At the r²SCAN with HSE06 band edges level, an interstitial H atom (Hᵢ) in RTP (rubidium titanyl phosphate) shows a 300 K emission peak width (FWHM) for capture of a VBM hole by the 0 charge state of 0.56 eV.
At the r²SCAN level, iridarsenite (iridium diarsenide) (space group P2₁/c, monoclinic) shows a highest LO frequency of the IR-active modes of 304 1/cm.
According to r²SCAN, V2WSi6 (space group C222) has an average atomic basin volume of vanadium from Bader analysis of 9.6 Å^3, an average atomic basin volume of tungsten from Bader analysis of 15.2 Å^3 and an average atomic basin volume of silicon from Bader analysis of 13.5 Å^3.
According to SOGGA, cubic ScZrRuPt (space group F4̄3m, cubic) (+2% biaxial strain in (001), no Poisson relaxation) has a minimum optical phonon frequency ω_min at the Γ point (imaginary modes negative) of 101.8 1/cm.